DFT results

formula & symmetry & measured & functional & edge wavenumber ratio ν_high/ν_low for the first gap in the r2SCAN lattice vibration spectrum (1 in the absence of a gap) & zero-point vibrational energy (ZPVE) from the r2SCAN meta-GGA [meV atom⁻¹] & DFT (r2SCAN) vibrational entropy at T = 298 K [J/(mol K)] \\
\hline
Sc₂PbS & R-3m & - & r²SCAN, harmonic & 1.43 & 34.4 & 136.4 \\
Li₂AcPd₃ & P6/mmm & - & r²SCAN, harmonic & 1.84 & 35.5 & 221.4 \\
B3 zinc oxide (ZnO) & - & ZnO (P63mc): standard entropy 43.64 J/(mol K) (single crystal, 298.15 K, calorimetry) & r²SCAN, harmonic & 1.47 & 59.3 & 44.2 \\
KZr2Se4 & Cmcm & - & r²SCAN+rVV10, harmonic & 1 & 26.0 & 264.6 \\
potassium oxide (K2O) & Pnma & K2O (Fm-3m): standard entropy 94 J/(mol K) (298 K) & r²SCAN, harmonic & 1 & 30.6 & 103.8 \\
In3GaO6 & R-3 & - & r²SCAN, harmonic & 1.01 & 63.1 & 196 \\
BiScS₃ & R3m & - & r²SCAN+rVV10, harmonic & 1.04 & 34.9 & 160.5 \\
In₂Te & P-3m1 & In2Te (phase not stated): standard entropy 157 J/(mol K) (298 K) & r²SCAN+rVV10, harmonic & 1 & 14.3 & 155.1 \\